RPBE gives a Fe$_{15}$Co$_{12}$Cu$_{2}$Ga$_{3}$(001) slab (P4/mmm) a RPBE molecular adsorption energy of N$_{2}$ of -0.31 eV.
RPBE gives the (121) surface of Co4Ni16OsPt19 (I4/m) a RPBE molecular adsorption energy of N$_{2}$ of -0.52 eV.